| crystal | symmetry | theory | result |
|---|---|---|---|
| Ag3Cu3Sn2 | No. 160 | PBE | unit cell volume (hexagonal axes, 24 atoms) 411.5 Å³ |
| Cs2CaScI6 | P63/mmc | r²SCAN+rVV10 | unit cell volume 1713 Å³; number of formula units Z 4 |
| Ru2N | No. 194 | r²SCAN | unit cell volume 65.94 Å³; number of formula units Z 2; volume per atom 10.99 Å³ |
| WAu4 | R-3m | EAM (force field) | unit cell volume (hexagonal axes) 258.2 Å³; number of atoms in the cell 15 |